1. SrCa2Ag4 in Immm: DFT (r2SCAN) daylight through a 10 nm film 42 %, width of hyperbolic range 0.00 eV, mean interband ε2 from 800 to 2500 nm 29
2. CaPd2Sb2 in P4/nmm: DFT (r2SCAN) daylight through a 10 nm film 56 %, width of hyperbolic range 0.00 eV, mean interband ε2 from 800 to 2500 nm 38